{"formula": "W2Nb2Ge3Si5", "sg": "P4mm", "xc": "optB88-vdW", "volume of the conventional unit cell [Å³]": 182.4, "number of formula units Z": 1, "volume per atom [Å³]": 15.20}